compound  space group  functional  result
wurtzite AsGa  -  GFN1-xTB (tight binding)  volume of the conventional unit cell (4 atoms) 96.25 Å³
AgGe₂PdSr  I4̄m2  HSE06 hybrid DFT  volume of the conventional unit cell 207.0 Å³; number of atoms in the cell 10
FTl  Cmcm  r2SCAN+rVV10  volume of the conventional unit cell 200.9 Å³; number of formula units Z 4
Ag₂GeS₃  Cmc2₁  MACE-MPA-0 (machine-learned potential)  volume of the conventional unit cell 556.1 Å³; number of atoms in the cell 24
BeCo₃Si₂  Cmmm  r2SCAN meta-GGA  volume of the conventional unit cell 117.7 Å³; number of formula units Z 2
Mg2CuInSe4  Cm  DFT (PBEsol)  volume of the conventional unit cell (16 atoms) 401.4 Å³
VSe  Cmcm  DFT (PBEsol)  volume of the conventional unit cell (Z = 4) 133.8 Å³; volume per atom 16.73 Å³
AuBa₃Pt₈  R3m  r2SCAN meta-GGA  volume of the conventional unit cell (hexagonal axes) 728.6 Å³; number of atoms in the cell 36